We ran r²SCAN on Sc₄N₂S₃ (space group C2/m) and found that its unit cell volume (Z = 2) is 313.9 Å³ and its volume per atom is 17.44 Å³.
When Ba₂As (space group I4/mmm) is calculated with LDA, the unit cell volume (Z = 4) is 411.2 Å³.
We ran r2SCAN+D3(BJ) on Cu₂SnGeS₆ (space group R3) and found that its unit cell volume (hexagonal axes, 30 atoms) is 586.6 Å³.
We ran r2SCAN+rVV10 on Hf₂Sn (space group Cmmm) and found that its unit cell volume (Z = 4) is 255.1 Å³.